{"compound": "C15 EuIr2", "method": "r2SCAN meta-GGA", "interband ε2 (0.5 eV)": 71, "interband ε2 (0.75 eV)": 55, "interband ε2 (1 eV)": 54, "interband ε2 (1.25 eV)": 42, "interband ε2 (1.5 eV)": 51, "interband ε2 (2 eV)": 38}
{"compound": "Ga9InMg2", "space_group": "P4/mmm", "method": "r2SCAN meta-GGA", "interband ε2 (3 eV)": 5.9, "interband ε2 (5 eV)": 1.5}
{"compound": "SrCu4Al6", "space_group": "P-6m2", "method": "r2SCAN meta-GGA", "interband ε2 (0.5 eV)": 110, "interband ε2 (0.75 eV)": 69, "interband ε2 (1 eV)": 50, "interband ε2 (1.25 eV)": 33, "interband ε2 (1.5 eV)": 33, "interband ε2 (2 eV)": 27}
{"compound": "InLiPd2", "space_group": "I4/mmm", "method": "r2SCAN meta-GGA", "interband ε2 (3 eV)": 7.7, "interband ε2 (5 eV)": 4.6}
{"compound": "PtCuAl4", "space_group": "P4/mmm", "method": "r2SCAN meta-GGA", "interband ε2 (0.5 eV)": 82, "interband ε2 (0.75 eV)": 40, "interband ε2 (1 eV)": 18, "interband ε2 (1.25 eV)": 8.9, "interband ε2 (1.5 eV)": 6.3, "interband ε2 (2 eV)": 3.8}
{"compound": "Ba4CaLa3Te8", "space_group": "R-3m", "method": "r2SCAN+rVV10", "interband ε2 (3 eV)": 2.9, "interband ε2 (5 eV)": 7.3}
{"compound": "ScSe5Y4", "space_group": "I4/mmm", "method": "r2SCAN meta-GGA", "interband ε2 (3 eV)": 1.3, "interband ε2 (5 eV)": 6.2}
{"compound": "Pd5In2Sb", "space_group": "I4/mmm", "method": "r2SCAN meta-GGA", "interband ε2 (0.5 eV)": 56, "interband ε2 (0.75 eV)": 41, "interband ε2 (1 eV)": 30, "interband ε2 (1.25 eV)": 26, "interband ε2 (1.5 eV)": 17, "interband ε2 (2 eV)": 11}